r²SCAN shifted to the HSE06 gap predicts that CrH$_{6}$Sc$_{2}$ [Fm-3m] has a direct absorption at 589 nm of 17 per μm and an efficiency of an ideal solar cell 0.5 μm thick by direct absorption of 30.6 %.
HSE06 hybrid DFT predicts that CaGa$_{2}$N$_{4}$Si [I-42m] has a calculated band gap of 3.11 eV.